Crystal & Symmetry & Case & Method & Result \\
\hline
Ca$_2$MoNbO$_6$ & C2/m & - & r²SCAN+U & calculated least direct gap 2.20 eV \\
Co3Zn5 & Fmmm & - & r2SCAN meta-GGA & mean Bader basin volume (Co) 12.6 Å³; mean Bader basin volume (Zn) 12.2 Å³ \\
EuRuAs & P4/nmm & - & r²SCAN+D3(BJ) & transverse speed of sound in a polycrystal 2.427 km/s; elastic Debye temperature 292.4 K \\
Pmn2$_1$ TaIrTe$_4$(001) with an I4/mcm CuAl$_2$(101) overlayer & - & - & r²SCAN+rVV10 & work of separation 0.714 J/m²; shortest distance across 2.69 Å; contact potential 0.0535 eV \\
C5H7CdCl2N3O3 & P-1 & - & r²SCAN+rVV10 & nearest neighbours (O–H) 0.97 Å; nearest neighbours (N–H) 1.02 Å; nearest neighbours (C–H) 1.08 Å; nearest neighbours (C–O) 1.26 Å; nearest neighbours (C–N) 1.32 Å; nearest neighbours (Cd–O) 2.29 Å \\
Au$_3$Ga$_4$NaS$_8$ & Pbam & gap: own, wavelength: 589, thickness: 500 & r²SCAN with independent particles and r²SCANh's gap, at 589 nm & refractive index at 589 nm, if that lies below the direct gap 2.54; birefringence at 589 nm, if that lies below the direct gap 0.298 \\
CaY2Zn & P4mm & - & r2SCAN meta-GGA & mean Bader charge (Ca) 1.19 e; mean Bader charge (Zn) -1.69 e \\
BaCl$_6$HgPa & P-31c & - & r²SCAN+rVV10 & formation energy -2.14 eV per atom \\